DFT results

| formula | symmetry | theory | result |
|---|---|---|---|
| B2 GdCu | - | DFT-r2SCAN | mean Bader charge (Gd) 1.30 e; mean Bader charge (Cu) -1.30 e |
| LaYAl3 | Cmcm | DFT-r2SCAN | mean Bader charge (La) 1.37 e; mean Bader charge (Y) 1.53 e; mean Bader charge (Al) -0.97 e |
| Zr5Ga | #123 | DFT-r2SCAN | mean Bader charge (Zr) 0.25 e; mean Bader charge (Ga) -1.21 e |
| SrPt2 | Fd-3m | DFT-r2SCAN | mean Bader charge (Sr) 1.38 e; mean Bader charge (Pt) -0.69 e |
| IrV3Te8 | #12 | r2SCAN+rVV10 | mean Bader charge (Ir) -0.46 e; mean Bader charge (V) 1.13 e; mean Bader charge (Te) -0.36 e |
| Ba2Sr(AsO4)2 | #166 | DFT-r2SCAN | mean Bader charge (Ba) 1.64 e; mean Bader charge (Sr) 1.70 e; mean Bader charge (As) 2.79 e; mean Bader charge (O) -1.32 e |
| Ba2CuCl6 | #14 | r2SCAN+U+rVV10 | mean Bader charge (Ba) 1.62 e; mean Bader charge (Cu) 1.01 e; mean Bader charge (Cl) -0.71 e |
| C16H12N2O4PbS | #2 | r2SCAN+rVV10 | mean Bader charge (N) -1.33 e; mean Bader charge (H) 0.09 e; mean Bader charge (Pb) 1.42 e; mean Bader charge (C) 0.32 e; mean Bader charge (O) -1.27 e; mean Bader charge (S) 0.02 e |
| Pd13Te2 | #2 | DFT-r2SCAN | mean Bader charge (Pd) -0.07 e; mean Bader charge (Te) 0.46 e |
| VIrGa | #63 | DFT-r2SCAN | mean Bader charge (V) 0.98 e; mean Bader charge (Ir) -1.33 e; mean Bader charge (Ga) 0.36 e |
| Ni2RuZnC | #123 | DFT-r2SCAN | mean Bader charge (Ni) 0.26 e; mean Bader charge (Ru) 0.12 e; mean Bader charge (Zn) 0.39 e; mean Bader charge (C) -1.03 e |
| V2Ru3In | P4/mmm | DFT-r2SCAN | mean Bader charge (V) 1.17 e; mean Bader charge (Ru) -0.91 e; mean Bader charge (In) 0.40 e |
| BaSbTe2F | #129 | r2SCAN+rVV10 | mean Bader charge (Ba) 1.56 e; mean Bader charge (Sb) 0.61 e; mean Bader charge (Te) -0.66 e; mean Bader charge (F) -0.86 e |
| Ni4CuZn | Cmmm | DFT-r2SCAN | mean Bader charge (Ni) -0.06 e; mean Bader charge (Cu) -0.05 e; mean Bader charge (Zn) 0.28 e |
| Zn2InF8 | #2 | r2SCAN+rVV10 | mean Bader charge (Zn) 1.65 e; mean Bader charge (In) 2.22 e; mean Bader charge (F) -0.69 e |
| disodium disilicate (Na2Si2O5) | #33 | DFT-r2SCAN | mean Bader charge (Na) 0.89 e; mean Bader charge (Si) 3.32 e; mean Bader charge (O) -1.68 e |